DFT results

| compound | symmetry | system | functional | result | experiment |
|---|---|---|---|---|---|
| cadmium indium sulfide | No. 227 | - | revPBE | electronic dielectric constant 7.22 | electronic permittivity 6.5 |
| CuPt₂Ni₂ | No. 71 | - | r²SCAN | bulk modulus B 221 GPa | - |
| NpPbCs₂S₄ | No. 10 | - | r2SCAN+rVV10 | 5p-projected electron count per Cs site in the occupied bands 6.0; cesium 5p band centre (filled states only, valence band top at zero) -8.68 eV; 6s-projected electron count per Pb site in the occupied bands 1.9; lead 6s band centre (filled states only, valence band top at zero) -6.48 eV; 6p-projected electron count per Pb site in the occupied bands 1.5; 6d-projected electron count per Np site in the occupied bands 2.2 | - |
| Rb4Pu3HfS8 | R-3m | - | r2SCAN+rVV10 | theoretical Eg (with SOC) 0.00 eV | - |
| bismuth oxyiodate | No. 29 | - | r2SCAN+rVV10 and r2SCAN | max. thickness-shear k² 13.7 %; largest effective e31 of a substrate-clamped film 0.85 C/m²; energy-harvesting figure of merit FOM_max 3.3 GPa | - |
| CuMgSr | No. 189 | - | r²SCAN | nearest-neighbour Mg–Cu distance 2.83 Å; nearest-neighbour Sr–Cu distance 3.21 Å | - |
| NH₄B₃H₈ | No. 63 | - | r2SCAN+rVV10 shifted to the HSE06 gap | direct absorption onset at α = 1 μm⁻¹ 7.05 eV; theoretical offset of the absorption onset above the band gap 0.30 eV; direct absorption onset at α = 10 μm⁻¹ 7.45 eV; α_direct at λ = 589 nm 0.00 per μm; ideal solar cell efficiency for a 0.5 μm thick absorber with direct absorption only 0.0 % | - |
| As₂SeS₂ | No. 14 | selenium-on-arsenic antisite defect, Wyckoff position 4e at (0.05, 0.13, 0.28) | r2SCAN+rVV10 with HSE06 band edges | (+/0) thermodynamic transition level above the valence band edge 1.02 eV; (+/0) thermodynamic transition level below the conduction band edge 0.78 eV; (0/-) thermodynamic transition level above the valence band edge 1.09 eV; (0/-) thermodynamic transition level below the conduction band edge 0.70 eV | - |
| sodium bismuth sulfide | No. 141 | uniaxial strain ε = -0.5% along [110] | GGA-PBEsol | average volume per atom 23 A^3/atom | - |
| InW₃₁ | No. 225 | dilute In solute | r²SCAN | dopant solution energy 1.87 eV; enthalpy of solution of the dopant at saturation 1.87 eV; dopant relaxation volume 3.4 Å3; dopant–vacancy binding energy 0.75 eV | - |
| wurtzite InN | P63mc | on the r2SCAN structure | AFQMC | energy required to separate the solid into free neutral atoms 3.84 eV atom⁻¹ | cohesive energy 3.86 eV per atom (heats of formation) |
| antimony trioxide | No. 12 | - | r2SCAN+rVV10 shifted to the HSE06 gap | index of refraction at 589 nm along a principal axis tilted 27° from a 2.10; nb(589 nm) 2.36; refractive index at 589 nm at 62° to the c axis 2.67 | Sb2O3 (senarmontite): refractive index 2.087 (at 589 nm, natural mineral) |